At the DFT-r2SCAN level, K2NiF4-type Ba2RuO4 (I4/mmm) shows an energy to give off O2 of 5.05 eV per molecule and a mass that the first step gives off as O2 of 7.3 %.